First-principles data

We ran HSE on La₃Pd₄Pb₄ [Immm] and found that its ΔHf is -0.8 eV atom⁻¹.
We ran r2SCAN+rVV10 on fcc Ag(110) deposited on tetragonal ZnSiAs₂(101) (remark: this method failed a lab check: work of separation) and found that its interface separation energy is 1.04 J/m^2.
We ran r2SCAN+U on Sr2FeGaO5 [Cmc21] and found that its rms vibrational amplitude of strontium along a single axis at T = 0 K is 0.039 Å, its rms vibrational amplitude of iron along a single axis at T = 0 K is 0.042 Å, its rms vibrational amplitude of gallium along a single axis at T = 0 K is 0.038 Å and its rms vibrational amplitude of oxygen along a single axis at T = 0 K is 0.058 Å.
We ran MACE-MPA-0 (machine-learned potential) on CoNi₂Cu₃Sn₆ [R3̄] and found that its modulus of rigidity (Hill average) is 36.22 GPa, its Young's modulus (Voigt–Reuss–Hill average) is 95.60 GPa, its frequency of the highest optical mode at Γ in the computed cell is 215.3 1/cm, its enthalpy of mixing ΔH_mix from the P3̄m1 end members NiCuSn₂ and CoCuSn₂ is -3.503 meV/atom, its ν (Hill average) is 0.320 and its polycrystalline longitudinal elastic wave velocity vl is 4.087 km/s.
When NaLuRuH6 [F-43m] is calculated with r²SCAN, the ΔHf is -0.6 eV atom⁻¹.
We ran r²SCAN on Rb₅Zr₄F₂₁ [P2₁] and found that its distance to the convex hull is 9 meV/atom, its cohesive energy of the solid is 5.28 eV atom⁻¹ and its D_calc is 3.95 g/cm3.
When PtZr₈As₄Te₈ [R3̄m] is calculated with r²SCAN, the compression modulus is 66 GPa.
We ran r2SCAN+rVV10 on C₃H₁₄F₂N₂O₁₃S₂U₂ [P2₁] and found that its average Bader volume of N is 12.8 Å³, its average Bader volume of H is 3.9 Å³, its average Bader volume of U is 14.4 Å³, its average Bader volume of C is 8.0 Å³, its average Bader volume of O is 16.5 Å³ and its average Bader volume of S is 3.5 Å³.
We ran DD-RSH-CAM on substitutional Tm on the Pb site in PbIBr (lead bromide iodide) [Pnma, #62] (remark: 4f levels left out) and found that its transition level ε(+/-) measured from the VBM is 3.11 eV and its transition level ε(+/-) measured down from the CBM is 0.52 eV.
When the 119Sn Mössbauer spectrum of Ca4Ag3Sn [R-3m] is calculated with r²SCAN, the Sn isomer shift δ (vs. CaSnO₃ or SnO₂) is 1.98 mm/s, the Mössbauer quadrupole splitting of tin is -0.07 mm/s, the principal component of the electric field gradient at the tin site is 0.83 ×10²¹ V/m² and the ηQ(Sn) is 0.00.
When mobile electrons in orthorhombic Li₄SnS₄ is calculated with HSE06 with spin–orbit coupling, the thermopower S with 1e+18 carriers/cm³ at 900 K is -710 μV/K, the thermopower S with 1e+19 carriers/cm³ at 900 K is -512 μV/K, the thermopower S with 1e+20 carriers/cm³ at 900 K is -314 μV/K and the thermopower S with 1e+21 carriers/cm³ at 900 K is -113 μV/K.
We ran r2SCAN and r2SCAN+rVV10 on AgGaSiSe4 [I-4] and found that its low-frequency dielectric constant is 10.